Simulation summary

Within MACE-MPA-0 (machine-learned potential), C1 N2 Nb2 Ta1 (P-3m1, trigonal) is found to have a unit cell volume (Z = 1) of 66.72 Å³.
Ga1 Pt1 U1 (P-62m, hexagonal) was studied in SOGGA, where its unit cell volume (Z = 3) equals 165.8 Å³ and its volume per atom equals 18.42 Å³.
Within DFT-PBEsol, Be2Sn2BiSb3 (C2) is found to have a unit cell volume (Z = 2) of 451.1 Å³ and a volume per atom of 28.19 Å³.
Cu2ZnSnSe4 (I-42m) was studied in DFT-PBE, where its unit cell volume equals 382.7 Å³ and its number of atoms in the cell equals 16.
Within HSE06+D3, Ge1 Te4 Ti1 (Cmc21, orthorhombic) is found to have a unit cell volume (24 atoms) of 614.2 Å³.
Within PET-OMat-S (machine-learned potential), Cu2 Ga3 Ni1 Zr3 (P-62m, hexagonal) is found to have a unit cell volume (Z = 1) of 146.1 Å³.
Within DFT-r2SCAN, NaCl-type indium phosphide is found to have a unit cell volume (8 atoms) of 165.9 Å³ and a volume per atom of 20.74 Å³.
Within LDA+U, O4 Ti1 Zr1 (P-4m2, tetragonal) is found to have a unit cell volume of 60.55 Å³ and a number of formula units Z of 1.
willemite-II Si3N4 (I-43d) was studied in PW91, where its unit cell volume (28 atoms) equals 275.7 Å³ and its volume per atom equals 9.847 Å³.
Within r2SCAN+U+rVV10, delafossite CuFeO2 (R-3m) is found to have a unit cell volume (hexagonal axes) of 135.7 Å³, a number of atoms in the cell of 12 and a volume per atom of 11.31 Å³.
Within MACE-MPA-0 (machine-learned potential), Au1 Pt1 (P-6m2, hexagonal) is found to have a unit cell volume (2 atoms) of 33.64 Å³.
Within DFT-r2SCAN, Ga1 Si5 V3 (P3121, trigonal) is found to have a unit cell volume of 346.7 Å³ and a number of formula units Z of 3.